DFT results

[r²SCAN] Sc4Ru2PtSn (space group R-3m): Sc 3d orbital occupancy per atom = 1.8, occupied Sc 3d band center relative to the Fermi level = -2.46 eV, Ru 4d orbital occupancy per atom = 7.5, occupied Ru 4d band center relative to the Fermi level = -2.16 eV, Pt 5d orbital occupancy per atom = 8.9, occupied Pt 5d band center relative to the Fermi level = -4.21 eV
[r²SCAN+rVV10] GaSiPSe (space group R3m, #160): total magnetic moment per atom = 0.0 μB per atom